DFT results

As measured, Pb3ZnNb2O9 (perovskite) has a refractive index of 2.5 (single crystal, at 632.8 nm, in the basal plane, 293 K). As measured, Pb3ZnNb2O9 (rhombohedral, R3m) has a size of the birefringence of 0.013 (single crystal, 298 K, optically positive, no applied field). With HSE06, on the structure from r²SCAN, of the electrons alone, at long wavelengths, we obtain for lead zinc niobium oxide (Pb3ZnNb2O9) (Cm) an optical birefringence from the HSE06 hybrid functional of 0.110 and a HSE06 refractive index of 2.350. Calculations on Na1 Sb1 Te2 (R-3m) with HSE06, on the structure from r²SCAN+rVV10, of the electrons alone, at long wavelengths yield an optical birefringence from the HSE06 hybrid functional of 1.351 and a HSE06 refractive index of 3.749.